Simulation summary

With r²SCAN+rVV10, we obtain for Li2PtF6 in P42/mnm a total magnetic moment per formula unit of 0.00 μB. Calculations on Sb2Po2Te in P-3m1, trigonal with r²SCAN+rVV10 yield a total magnetic moment per formula unit of 0.00 μB. Calculations on the lithium vanadium fluoride LiVF5 in C2/c, monoclinic with r²SCAN (remark: the magnetic order is undecided) yield a total magnetic moment per formula unit of 1.00 μB. With r²SCAN, we obtain for ZnHfRuO6 in Pna21 (remark: the magnetic order is undecided) a total magnetic moment per formula unit of 0.00 μB. With N12-SX, we obtain for the iron thallium nitride Fe7TlN2 in P4/mmm, tetragonal (remark: another spin order may be lower) a total magnetic moment per formula unit of 14.06 μB. With r²SCAN, we obtain for intermetallic MnRhAgSn in F-43m, cubic (remark: another spin order may be lower) a total magnetic moment per formula unit of 4.23 μB. With BEEF-vdW, we obtain for Fe2As in P4/nmm (remark: in its own antiferromagnetic order) a total magnetic moment per formula unit of 0.00 μB. Calculations on V8Mn2Fe in C2/m with r²SCAN yield a total magnetic moment per formula unit of 0.18 μB.